Calculated properties

r²SCAN+rVV10 predicts that Sr3ZnGa in Cmcm has a plasma frequency of 2.58 eV, a rms Fermi velocity of 3.60 ×10⁵ m/s, a resistivity times mean free path of 31.1 ×10⁻¹⁶ Ω m², a lowest plasma frequency of 2.37 eV, a highest plasma frequency of 2.95 eV and a resistivity times mean free path along best axis of 27.9 ×10⁻¹⁶ Ω m².

r2SCAN predicts that Al₃AuRhNiHf₃ in P6̄ has a plasma frequency of 3.17 eV, a rms Fermi velocity of 5.46 ×10⁵ m/s, a resistivity times mean free path of 27.5 ×10⁻¹⁶ Ω m², a lowest plasma frequency of 0.75 eV, a highest plasma frequency of 5.38 eV and a resistivity times mean free path along best axis of 9.60 ×10⁻¹⁶ Ω m².

r2SCAN gives V6Ga2C in I4/mmm a plasma frequency of 2.15 eV, a rms Fermi velocity of 2.45 ×10⁵ m/s, a resistivity times mean free path of 30.4 ×10⁻¹⁶ Ω m², a lowest plasma frequency of 1.99 eV, a highest plasma frequency of 2.22 eV and a resistivity times mean free path along best axis of 28.4 ×10⁻¹⁶ Ω m².

r2SCAN predicts that MgY₃C in Pm3̄m has a plasma frequency of 2.06 eV, a rms Fermi velocity of 3.27 ×10⁵ m/s, a resistivity times mean free path of 38.9 ×10⁻¹⁶ Ω m² and a spin polarisation of current of -73 %.

r2SCAN gives GaRh₅Ta₄ in Pmmm a plasma frequency of 5.47 eV, a rms Fermi velocity of 5.12 ×10⁵ m/s, a resistivity times mean free path of 9.08 ×10⁻¹⁶ Ω m², a lowest plasma frequency of 3.00 eV, a highest plasma frequency of 6.71 eV and a resistivity times mean free path along best axis of 6.03 ×10⁻¹⁶ Ω m².

r2SCAN gives Zn₁₀Pd₃ in Cm a plasma frequency of 4.88 eV, a rms Fermi velocity of 6.90 ×10⁵ m/s, a resistivity times mean free path of 15.2 ×10⁻¹⁶ Ω m², a lowest plasma frequency of 4.62 eV, a highest plasma frequency of 5.20 eV and a resistivity times mean free path along best axis of 14.1 ×10⁻¹⁶ Ω m².

r2SCAN predicts that α-Sr₂GeN₂ has a plasma frequency of 0.29 eV, a rms Fermi velocity of 1.83 ×10⁵ m/s, a lowest plasma frequency of 0.11 eV, a highest plasma frequency of 0.47 eV and a resistivity times mean free path along best axis of 498 ×10⁻¹⁶ Ω m².

r2SCAN gives InAgLi₂ in F4̄3m a plasma frequency of 7.56 eV, a rms Fermi velocity of 11.2 ×10⁵ m/s and a resistivity times mean free path of 9.78 ×10⁻¹⁶ Ω m².

r2SCAN predicts that Ag₂Pd₅Y in I4/mmm has a plasma frequency of 3.94 eV, a rms Fermi velocity of 5.32 ×10⁵ m/s, a resistivity times mean free path of 19.8 ×10⁻¹⁶ Ω m², a lowest plasma frequency of 3.80 eV, a highest plasma frequency of 4.02 eV and a resistivity times mean free path along best axis of 19.1 ×10⁻¹⁶ Ω m².

r2SCAN predicts that Ga₂PtIrCa in P4/nmm has a plasma frequency of 4.23 eV, a rms Fermi velocity of 6.05 ×10⁵ m/s, a resistivity times mean free path of 17.4 ×10⁻¹⁶ Ω m², a lowest plasma frequency of 3.86 eV, a highest plasma frequency of 4.40 eV and a resistivity times mean free path along best axis of 15.8 ×10⁻¹⁶ Ω m².

r²SCAN+rVV10 gives SbN2Te2 in C2/m a plasma frequency of 2.59 eV, a rms Fermi velocity of 4.59 ×10⁵ m/s, a resistivity times mean free path of 37.9 ×10⁻¹⁶ Ω m², a lowest plasma frequency of 0.11 eV, a highest plasma frequency of 3.19 eV and a resistivity times mean free path along best axis of 25.0 ×10⁻¹⁶ Ω m².

r²SCAN+rVV10 predicts that Ca2La4Bi3N2 in I4/mmm has a plasma frequency of 1.84 eV, a rms Fermi velocity of 3.54 ×10⁵ m/s, a resistivity times mean free path of 55.6 ×10⁻¹⁶ Ω m², a lowest plasma frequency of 0.70 eV, a highest plasma frequency of 2.20 eV and a resistivity times mean free path along best axis of 38.8 ×10⁻¹⁶ Ω m².

r2SCAN gives Sc4HfGa5 in P4/mmm a plasma frequency of 4.33 eV, a rms Fermi velocity of 4.71 ×10⁵ m/s, a resistivity times mean free path of 14.6 ×10⁻¹⁶ Ω m², a lowest plasma frequency of 3.32 eV, a highest plasma frequency of 4.75 eV and a resistivity times mean free path along best axis of 12.0 ×10⁻¹⁶ Ω m².

r2SCAN gives Sc7In3N2 in Cmmm a plasma frequency of 2.07 eV, a rms Fermi velocity of 2.54 ×10⁵ m/s, a resistivity times mean free path of 30.2 ×10⁻¹⁶ Ω m², a lowest plasma frequency of 1.75 eV, a highest plasma frequency of 2.35 eV and a resistivity times mean free path along best axis of 24.2 ×10⁻¹⁶ Ω m².

r2SCAN gives RhNiBa₆ in R3̄ a plasma frequency of 1.74 eV, a rms Fermi velocity of 3.23 ×10⁵ m/s, a resistivity times mean free path of 56.8 ×10⁻¹⁶ Ω m², a lowest plasma frequency of 1.63 eV, a highest plasma frequency of 1.94 eV and a resistivity times mean free path along best axis of 49.6 ×10⁻¹⁶ Ω m².

r2SCAN gives ordered Sr₀.₅Ca₀.₅Mg in P4/mmm a plasma frequency of 5.01 eV, a rms Fermi velocity of 6.22 ×10⁵ m/s, a resistivity times mean free path of 13.1 ×10⁻¹⁶ Ω m², a lowest plasma frequency of 4.97 eV, a highest plasma frequency of 5.03 eV and a resistivity times mean free path along best axis of 13.0 ×10⁻¹⁶ Ω m².

r2SCAN predicts that GaRu₂Y₂ in Immm has a plasma frequency of 3.75 eV, a rms Fermi velocity of 3.88 ×10⁵ m/s, a resistivity times mean free path of 15.2 ×10⁻¹⁶ Ω m², a lowest plasma frequency of 2.86 eV, a highest plasma frequency of 4.32 eV and a resistivity times mean free path along best axis of 13.1 ×10⁻¹⁶ Ω m².

r2SCAN predicts that Al₂Cu₃Ba in Cmcm has a plasma frequency of 3.35 eV, a rms Fermi velocity of 4.27 ×10⁵ m/s, a resistivity times mean free path of 20.5 ×10⁻¹⁶ Ω m², a lowest plasma frequency of 2.85 eV, a highest plasma frequency of 3.93 eV and a resistivity times mean free path along best axis of 16.1 ×10⁻¹⁶ Ω m².

r2SCAN gives Zn₁₁AuMg in C2/m a plasma frequency of 6.40 eV, a rms Fermi velocity of 9.29 ×10⁵ m/s, a resistivity times mean free path of 12.1 ×10⁻¹⁶ Ω m², a lowest plasma frequency of 5.91 eV, a highest plasma frequency of 6.91 eV and a resistivity times mean free path along best axis of 11.0 ×10⁻¹⁶ Ω m².

r2SCAN predicts that CuPt₃B in R3̄m has a plasma frequency of 5.26 eV, a rms Fermi velocity of 5.40 ×10⁵ m/s, a resistivity times mean free path of 11.0 ×10⁻¹⁶ Ω m², a lowest plasma frequency of 5.18 eV, a highest plasma frequency of 5.29 eV and a resistivity times mean free path along best axis of 10.7 ×10⁻¹⁶ Ω m².

r2SCAN predicts that Al₈MgY₃ in R3m has a plasma frequency of 3.23 eV, a rms Fermi velocity of 3.54 ×10⁵ m/s, a resistivity times mean free path of 18.2 ×10⁻¹⁶ Ω m², a lowest plasma frequency of 2.81 eV, a highest plasma frequency of 3.42 eV and a resistivity times mean free path along best axis of 16.4 ×10⁻¹⁶ Ω m².

r2SCAN predicts that AlZnNb in Amm2 has a plasma frequency of 2.66 eV, a rms Fermi velocity of 4.37 ×10⁵ m/s, a resistivity times mean free path of 31.7 ×10⁻¹⁶ Ω m², a lowest plasma frequency of 2.34 eV, a highest plasma frequency of 3.14 eV and a resistivity times mean free path along best axis of 25.0 ×10⁻¹⁶ Ω m².

r2SCAN gives Ru₇Ti₄Ge₆ in Im3̄m a plasma frequency of 0.49 eV, a rms Fermi velocity of 1.56 ×10⁵ m/s and a resistivity times mean free path of 342 ×10⁻¹⁶ Ω m².

r2SCAN gives Y4RhIr in C2/c a plasma frequency of 2.14 eV, a rms Fermi velocity of 2.18 ×10⁵ m/s, a resistivity times mean free path of 26.0 ×10⁻¹⁶ Ω m², a lowest plasma frequency of 1.65 eV, a highest plasma frequency of 2.69 eV and a resistivity times mean free path along best axis of 18.1 ×10⁻¹⁶ Ω m².